Compound  Space group  Method  Result
orthorhombic Ba4MgTa10O30  Imm2, No. 44  r2SCAN with spin–orbit coupling  hole-band spin splitting 0.00 meV; spin splitting of the conduction band 8 meV
orthorhombic ZnSb  Pbca, No. 61  r2SCAN with spin–orbit coupling  hole-band spin splitting 0.00 meV; coefficient α of the SOC-induced valence-band spin splitting 0.00 eV Å; spin splitting of the conduction band 0.00 meV; spin-splitting coefficient α for conduction electrons 0.00 eV Å
monoclinic K3Sc2RhO6  C2/m, No. 12  r2SCAN with spin–orbit coupling  hole-band spin splitting 0.00 meV; coefficient α of the SOC-induced valence-band spin splitting 0.00 eV Å; spin splitting of the conduction band 0.00 meV; spin-splitting coefficient α for conduction electrons 0.00 eV Å
C13H8ClNO4  Cc  r2SCAN with spin–orbit coupling  hole-band spin splitting 0.00 meV; spin splitting of the conduction band 0.00 meV
tetragonal Cs2AuBr7  I4/mmm, No. 139  r2SCAN with spin–orbit coupling  hole-band spin splitting 0.00 meV; coefficient α of the SOC-induced valence-band spin splitting 0.00 eV Å; spin splitting of the conduction band 0.00 meV; spin-splitting coefficient α for conduction electrons 0.00 eV Å
cubic KSrHgBi  F-43m, No. 216  r2SCAN with spin–orbit coupling  hole-band spin splitting 5 meV; coefficient α of the SOC-induced valence-band spin splitting 0.38 eV Å; spin splitting of the conduction band 17 meV; spin-splitting coefficient α for conduction electrons 0.76 eV Å
monoclinic Cs2Pd(N3)4  P21/c, No. 14  r2SCAN with spin–orbit coupling  hole-band spin splitting 0.00 meV; coefficient α of the SOC-induced valence-band spin splitting 0.00 eV Å; spin splitting of the conduction band 0.00 meV; spin-splitting coefficient α for conduction electrons 0.00 eV Å
monoclinic C3H3CuN2  P21/c, No. 14  r2SCAN with spin–orbit coupling  hole-band spin splitting 0.00 meV; coefficient α of the SOC-induced valence-band spin splitting 0.00 eV Å; spin splitting of the conduction band 0.00 meV; spin-splitting coefficient α for conduction electrons 0.00 eV Å
sainfeldite (Ca5(HAsO4)2(AsO4)2·4H2O)  -  r2SCAN with spin–orbit coupling  hole-band spin splitting 0.00 meV; coefficient α of the SOC-induced valence-band spin splitting 0.00 eV Å; spin splitting of the conduction band 0.00 meV; spin-splitting coefficient α for conduction electrons 0.00 eV Å
Na2Sc(CO3)(PO4)  P21/m  r2SCAN with spin–orbit coupling  hole-band spin splitting 0.00 meV; coefficient α of the SOC-induced valence-band spin splitting 0.00 eV Å; spin splitting of the conduction band 0.00 meV; spin-splitting coefficient α for conduction electrons 0.00 eV Å
Cs5H3Br2  C2/m  r2SCAN with spin–orbit coupling  hole-band spin splitting 0.00 meV; coefficient α of the SOC-induced valence-band spin splitting 0.00 eV Å; spin splitting of the conduction band 0.00 meV; spin-splitting coefficient α for conduction electrons 0.00 eV Å
Sr2PbF6  Immm  r2SCAN with spin–orbit coupling  hole-band spin splitting 0.00 meV; coefficient α of the SOC-induced valence-band spin splitting 0.00 eV Å; spin splitting of the conduction band 0.00 meV; spin-splitting coefficient α for conduction electrons 0.00 eV Å
rhombohedral Ca7SBr12  R-3, No. 148  r2SCAN with spin–orbit coupling  hole-band spin splitting 0.00 meV; coefficient α of the SOC-induced valence-band spin splitting 0.00 eV Å; spin splitting of the conduction band 0.00 meV; spin-splitting coefficient α for conduction electrons 0.00 eV Å
triclinic ZnInGaTe2S2  P1, No. 1  r2SCAN with spin–orbit coupling  hole-band spin splitting 14 meV; coefficient α of the SOC-induced valence-band spin splitting 0.36 eV Å; spin splitting of the conduction band 8 meV; spin-splitting coefficient α for conduction electrons 0.38 eV Å
rhombohedral Li2AgRhBr6  R3, No. 146  r2SCAN with spin–orbit coupling  hole-band spin splitting 110 meV; spin splitting of the conduction band 5 meV
Rb2VTe2S  P-1  r2SCAN with spin–orbit coupling  hole-band spin splitting 0.00 meV; coefficient α of the SOC-induced valence-band spin splitting 0.00 eV Å; spin splitting of the conduction band 0.00 meV; spin-splitting coefficient α for conduction electrons 0.00 eV Å
triclinic C16H19NO3  P-1, No. 2  r2SCAN with spin–orbit coupling  hole-band spin splitting 0.00 meV; coefficient α of the SOC-induced valence-band spin splitting 0.00 eV Å; spin splitting of the conduction band 0.00 meV; spin-splitting coefficient α for conduction electrons 0.00 eV Å
tetragonal LuAg5F8  I-4, No. 82  r2SCAN with spin–orbit coupling  hole-band spin splitting 1 meV; spin splitting of the conduction band 0.00 meV
orthorhombic TlCdBr3  Pnma, No. 62  r2SCAN with spin–orbit coupling  hole-band spin splitting 0.00 meV; coefficient α of the SOC-induced valence-band spin splitting 0.00 eV Å; spin splitting of the conduction band 0.00 meV; spin-splitting coefficient α for conduction electrons 0.00 eV Å
tetragonal K2CdGeSe4  I-42m, No. 121  r2SCAN with spin–orbit coupling  hole-band spin splitting 0.00 meV; spin splitting of the conduction band 0.00 meV
orthorhombic K6Pd3Br4Cl8  Amm2, No. 38  r2SCAN with spin–orbit coupling  hole-band spin splitting 0.00 meV; spin splitting of the conduction band 0.00 meV
SrCeO3  Pnma  r2SCAN with spin–orbit coupling  hole-band spin splitting 0.00 meV; coefficient α of the SOC-induced valence-band spin splitting 0.00 eV Å; spin splitting of the conduction band 0.00 meV; spin-splitting coefficient α for conduction electrons 0.00 eV Å
tetragonal Hf2Pd2AlSb  I-42d, No. 122  r2SCAN with spin–orbit coupling  hole-band spin splitting 55 meV; spin splitting of the conduction band 0.00 meV
monoclinic Ba6PtO5  C2/m, No. 12  r2SCAN with spin–orbit coupling  hole-band spin splitting 0.00 meV; coefficient α of the SOC-induced valence-band spin splitting 0.00 eV Å; spin splitting of the conduction band 0.00 meV; spin-splitting coefficient α for conduction electrons 0.00 eV Å